| formula | symmetry | method | saturation magnetization [T] | P(EF) [%] |
|---|---|---|---|---|
| CuV6O15 | P-1 | r2SCAN | 0.016 | 44 |